Simulation summary

crystal & symmetry & method & result \\
\hline
Ir1 Ru2 & C2/m, #12 & DFT (r2SCAN) & plasma frequency 7.94 eV; rms Fermi velocity 6.64 ×10⁵ m/s; resistivity times mean free path 5.39 ×10⁻¹⁶ Ω m²; lowest plasma frequency 7.19 eV; highest plasma frequency 8.37 eV; resistivity times mean free path along best axis 4.56 ×10⁻¹⁶ Ω m² \\
Bi1 Sn3 Te6 & P2$_{1}$/m, #11 & r2SCAN+rVV10 & plasma frequency 1.56 eV; rms Fermi velocity 3.68 ×10⁵ m/s; resistivity times mean free path 77.9 ×10⁻¹⁶ Ω m²; lowest plasma frequency 1.01 eV; highest plasma frequency 2.25 eV; resistivity times mean free path along best axis 39.3 ×10⁻¹⁶ Ω m² \\
Tm3Ni6Al2 & Im-3m & DFT (r2SCAN) & plasma frequency 2.32 eV; rms Fermi velocity 2.58 ×10⁵ m/s; resistivity times mean free path 27.1 ×10⁻¹⁶ Ω m² \\
Th5AsS4 & Immm & DFT (r2SCAN) & plasma frequency 5.01 eV; rms Fermi velocity 6.18 ×10⁵ m/s; resistivity times mean free path 12.8 ×10⁻¹⁶ Ω m²; lowest plasma frequency 4.92 eV; highest plasma frequency 5.13 eV; resistivity times mean free path along best axis 12.5 ×10⁻¹⁶ Ω m² \\
Nb5 Ta2 Ti1 & I4/mmm, #139 & DFT (r2SCAN) & plasma frequency 6.41 eV; rms Fermi velocity 4.31 ×10⁵ m/s; resistivity times mean free path 5.58 ×10⁻¹⁶ Ω m²; lowest plasma frequency 5.80 eV; highest plasma frequency 6.69 eV; resistivity times mean free path along best axis 5.04 ×10⁻¹⁶ Ω m² \\
CuZn2 & Pnma & DFT (r2SCAN) & plasma frequency 9.04 eV; rms Fermi velocity 13.0 ×10⁵ m/s; resistivity times mean free path 7.98 ×10⁻¹⁶ Ω m²; lowest plasma frequency 8.97 eV; highest plasma frequency 9.16 eV; resistivity times mean free path along best axis 7.96 ×10⁻¹⁶ Ω m² \\
Au1 Bi1 Li2 & F$\bar{4}$3m, #216 & DFT (r2SCAN) & plasma frequency 3.56 eV; rms Fermi velocity 9.84 ×10⁵ m/s; resistivity times mean free path 38.8 ×10⁻¹⁶ Ω m² \\
HfTi2Al5 & I4/mmm & DFT (r2SCAN) & plasma frequency 3.97 eV; rms Fermi velocity 4.32 ×10⁵ m/s; resistivity times mean free path 14.9 ×10⁻¹⁶ Ω m²; lowest plasma frequency 3.18 eV; highest plasma frequency 4.31 eV; resistivity times mean free path along best axis 13.1 ×10⁻¹⁶ Ω m² \\
Co3 La1 Zn2 & P6/mmm, #191 & DFT (r2SCAN) & plasma frequency 4.45 eV; rms Fermi velocity 5.49 ×10⁵ m/s; resistivity times mean free path 14.6 ×10⁻¹⁶ Ω m²; lowest plasma frequency 3.61 eV; highest plasma frequency 5.77 eV; resistivity times mean free path along best axis 9.82 ×10⁻¹⁶ Ω m² \\
Ag8 S1 Te2 & C2/m, #12 & DFT (r2SCAN) & plasma frequency 2.61 eV; rms Fermi velocity 4.37 ×10⁵ m/s; resistivity times mean free path 34.7 ×10⁻¹⁶ Ω m²; lowest plasma frequency 2.17 eV; highest plasma frequency 3.00 eV; resistivity times mean free path along best axis 29.8 ×10⁻¹⁶ Ω m² \\
Hf2PdZn & P4/mmm & DFT (r2SCAN) & plasma frequency 4.43 eV; rms Fermi velocity 4.18 ×10⁵ m/s; resistivity times mean free path 11.1 ×10⁻¹⁶ Ω m²; lowest plasma frequency 4.32 eV; highest plasma frequency 4.63 eV; resistivity times mean free path along best axis 10.0 ×10⁻¹⁶ Ω m² \\
As4 Ba2 Pt3 Rh1 & P$\bar{4}$m2, #115 & DFT (r2SCAN) & plasma frequency 4.11 eV; rms Fermi velocity 4.99 ×10⁵ m/s; resistivity times mean free path 15.7 ×10⁻¹⁶ Ω m²; lowest plasma frequency 1.76 eV; highest plasma frequency 4.88 eV; resistivity times mean free path along best axis 11.1 ×10⁻¹⁶ Ω m² \\
Ir1 Pd2 Ti3 & P4/mmm, #123 & DFT (r2SCAN) & plasma frequency 4.34 eV; rms Fermi velocity 3.48 ×10⁵ m/s; resistivity times mean free path 9.54 ×10⁻¹⁶ Ω m²; lowest plasma frequency 3.74 eV; highest plasma frequency 4.60 eV; resistivity times mean free path along best axis 8.55 ×10⁻¹⁶ Ω m² \\
Ag1 Rh2 Y6 & Immm, #71 & DFT (r2SCAN) & plasma frequency 1.36 eV; rms Fermi velocity 1.39 ×10⁵ m/s; resistivity times mean free path 40.6 ×10⁻¹⁶ Ω m²; lowest plasma frequency 1.23 eV; highest plasma frequency 1.50 eV; resistivity times mean free path along best axis 34.6 ×10⁻¹⁶ Ω m² \\
Ga1 Mn1 Nb1 Rh1 & F$\bar{4}$3m, #216 & DFT (r2SCAN) & plasma frequency 2.51 eV; rms Fermi velocity 2.38 ×10⁵ m/s; resistivity times mean free path 20.3 ×10⁻¹⁶ Ω m² \\
As4 Co4 Ti3 & Pm, #6 & DFT (r2SCAN) & plasma frequency 1.12 eV; rms Fermi velocity 1.47 ×10⁵ m/s; resistivity times mean free path 61.6 ×10⁻¹⁶ Ω m²; lowest plasma frequency 0.71 eV; highest plasma frequency 1.44 eV; resistivity times mean free path along best axis 38.9 ×10⁻¹⁶ Ω m² \\